Simulation summary

formula  symmetry  method  remark  result
CsCN  No. 59  TM  -  conventional cell volume (6 atoms) 181.9 Å³
rock-salt KCl  Fm-3m  SevenNet-0 (machine-learned potential)  -  conventional cell volume (Z = 4) 258.7 Å³
iridarsenite (IrAs2)  No. 14  vdW-DF3-opt2  -  conventional cell volume (Z = 4) 213.5 Å³
C14H18N4O4S2  P-1  r2SCAN+rVV10  -  conventional cell volume 420.8 Å³; number of formula units Z 1
Na3LiBe4Sb4  I4mm  PET-OMAD-S (machine-learned potential)  -  conventional cell volume 491.2 Å³; number of formula units Z 2
Fe2N  No. 162  SevenNet-0 (machine-learned potential)  -  conventional cell volume (9 atoms) 84.48 Å³
LiSb3O4I2  No. 38  r2SCAN  -  conventional cell volume (Z = 2) 390.2 Å³; volume per atom 19.51 Å³
zincblende CdTe  No. 216  r2SCAN+D3(BJ)  -  conventional cell volume (Z = 4) 275.0 Å³
AgPN2  No. 122  r2SCAN+rVV10  -  conventional cell volume 174.6 Å³; number of atoms in the cell 16; volume per atom 10.91 Å³
ordered Zn0.75Hg0.25Te  No. 215  PBEsol+D3(BJ)-ATM  -  conventional cell volume 227.9 Å³; number of atoms in the cell 8
Nb5VC3  No. 157  r2SCAN  -  conventional cell volume (Z = 1) 122.5 Å³; volume per atom 13.61 Å³
Hf2TiN  No. 71  PET-MAD-S 1.6 (machine-learned potential)  -  conventional cell volume (8 atoms) 129.3 Å³
(C6H8O4)(Br2)  No. 2  r2SCAN+D4  -  conventional cell volume 240.2 Å³; number of formula units Z 1
AlB2-type ZrB2  -  SevenNet-0 (machine-learned potential)  -  conventional cell volume (Z = 1) 31.07 Å³
ordered Sn0.5Ge0.25Si0.25  No. 115  PBEsol  -  conventional cell volume 110.7 Å³; number of atoms in the cell 4; volume per atom 27.68 Å³
Cs2Mn4Se3S  Amm2  PBEsol  not the ground state  conventional cell volume 406.7 Å³; number of formula units Z 2
Ac4N2O3  No. 12  PBEsol  -  conventional cell volume (18 atoms) 380.1 Å³
WMo2Ni2  No. 12  PBE  -  conventional cell volume (10 atoms) 139.5 Å³
BaSrZnGa  No. 160  LDA  -  conventional cell volume (hexagonal axes, Z = 3) 391.3 Å³
bcc Bi  -  PBE  -  conventional cell volume 62.97 Å³; number of atoms in the cell 2
zincblende MgO  -  vdW-DF2  -  conventional cell volume 101.5 Å³; number of atoms in the cell 8
CaMg2N2  No. 164  r2SCAN  -  conventional cell volume (5 atoms) 65.35 Å³
AgCuAl3  P3m1  PBEsol  -  conventional cell volume 80.30 Å³; number of atoms in the cell 5; volume per atom 16.06 Å³
AcTe  Fm-3m  r2SCAN+rVV10  -  conventional cell volume 297.5 Å³; number of formula units Z 4
LiNiPaO4  No. 74  r2SCAN+U  -  conventional cell volume (Z = 4) 356.2 Å³
MnRuCo2Sn2  No. 164  PET-OMat-S (machine-learned potential)  -  conventional cell volume 88.66 Å³; number of formula units Z 1
K2CuIn3Se6  No. 15  SCAN  -  conventional cell volume 2806 Å³; number of formula units Z 8
ZrTaCSn  No. 164  r2SCAN+D3(BJ)  -  conventional cell volume (Z = 2) 132.7 Å³; volume per atom 16.59 Å³
BaZn2GaSn  No. 42  GAM  -  conventional cell volume (Z = 4) 516.7 Å³; volume per atom 25.83 Å³
Mg4STe3  No. 156  Hartree-Fock  -  conventional cell volume 259.2 Å³; number of formula units Z 1; volume per atom 32.40 Å³
L12 Pd3Sn  -  revPBE+D3  -  conventional cell volume 62.12 Å³; number of formula units Z 1; volume per atom 15.53 Å³
chalcopyrite CuAlS2  -  PBEsol  -  conventional cell volume 289.3 Å³; number of formula units Z 4